First-principles data

| crystal | symmetry | theory | result |
|---|---|---|---|
| orthorhombic Tl2CeSbS4 | Imma, no. 74 | r2SCAN+rVV10 | volume 26.6 Å³ per atom |
| hexagonal Ca3Ga2Al3 | P63/mmc, no. 194 | r²SCAN | bulk modulus 53 GPa |